* CdMg₃O₄ in No. 8: MACE-MPA-0+D3(BJ) (machine-learned potential) unit cell volume 206.4 Å³, number of atoms in the cell 16
* RuCoIr₂Si₈ in No. 65: GGA-PBEsol unit cell volume (Z = 2) 346.9 Å³, volume per atom 14.45 Å³
* InGa₂P₃ in No. 25: PET-MAD-S 1.6 (machine-learned potential) unit cell volume (12 atoms) 263.5 Å³, volume per atom 21.96 Å³
* TiNb3CuGe in C2: GGA-PBEsol unit cell volume 191.3 Å³, number of atoms in the cell 12
* HgZn₇SeTe₇ in No. 6: Stillinger-Weber (force field) unit cell volume 451.4 Å³, number of formula units Z 1, volume per atom 28.21 Å³
* PdAu in R-3m: r²SCAN unit cell volume (hexagonal axes, 6 atoms) 97.45 Å³
* Ga₅AlP₅As in No. 156: MS0 unit cell volume 249.5 Å³, number of atoms in the cell 12
* CrHfN₂ in No. 123: GGA-PBEsol unit cell volume 41.04 Å³, number of formula units Z 1
* Ta₂Si₃C₅ in No. 8: r²SCAN unit cell volume 236.8 Å³, number of formula units Z 2
* Ta₃WTi₂C₆ in No. 164: MACE-MPA-0 (machine-learned potential) unit cell volume (Z = 1) 128.8 Å³
* CsZnCl₃ in No. 62: r2SCAN+rVV10 unit cell volume (20 atoms) 568.4 Å³
* CaNi2Sn2O7 in I4/mmm: optPBE-vdW (remark: not the ground state) unit cell volume 292.8 Å³, number of atoms in the cell 24